Calculated properties

Within r2SCAN, tetragonal K2MgO10P2W in P4_12_12 is found to have a ⟨V_Bader⟩(K) of 20.0 Å³, a ⟨V_Bader⟩(Mg) of 4.6 Å³, a ⟨V_Bader⟩(W) of 8.9 Å³, a ⟨V_Bader⟩(P) of 2.8 Å³ and a ⟨V_Bader⟩(O) of 15.9 Å³.

orthorhombic K2Mo2O11Se2 in Pnma was studied in r2SCAN, where its ⟨V_Bader⟩(K) equals 18.9 Å³, its ⟨V_Bader⟩(Mo) equals 9.1 Å³, its ⟨V_Bader⟩(Se) equals 16.3 Å³ and its ⟨V_Bader⟩(O) equals 15.1 Å³.

rhombohedral Cu3Mg2Sc2 in R-3m was studied in r2SCAN, where its ⟨V_Bader⟩(Sc) equals 12.2 Å³, its ⟨V_Bader⟩(Mg) equals 8.1 Å³ and its ⟨V_Bader⟩(Cu) equals 27.8 Å³.

Within r2SCAN, hexagonal HfRhSn in P-62c is found to have a ⟨V_Bader⟩(Hf) of 14.4 Å³, a ⟨V_Bader⟩(Rh) of 21.3 Å³ and a ⟨V_Bader⟩(Sn) of 20.2 Å³.

Tl2FeCl4 in P21 was studied in r2SCAN+U+rVV10, where its ⟨V_Bader⟩(Tl) equals 30.8 Å³, its ⟨V_Bader⟩(Fe) equals 12.8 Å³ and its ⟨V_Bader⟩(Cl) equals 30.9 Å³.

monoclinic As2CuO8Sr2 in C2/m was studied in r2SCAN+U, where its ⟨V_Bader⟩(Sr) equals 17.5 Å³, its ⟨V_Bader⟩(Cu) equals 13.6 Å³, its ⟨V_Bader⟩(As) equals 7.7 Å³ and its ⟨V_Bader⟩(O) equals 16.3 Å³.

monoclinic AlH2P3O10·2H2O in P2/c was studied in r2SCAN+rVV10, where its ⟨V_Bader⟩(Al) equals 3.1 Å³, its ⟨V_Bader⟩(H) equals 1.8 Å³, its ⟨V_Bader⟩(P) equals 2.8 Å³ and its ⟨V_Bader⟩(O) equals 16.3 Å³.

Within r2SCAN, hexagonal FeS8Ta4 in P6_3/mmc is found to have a ⟨V_Bader⟩(Fe) of 10.6 Å³, a ⟨V_Bader⟩(Ta) of 12.9 Å³ and a ⟨V_Bader⟩(S) of 21.7 Å³.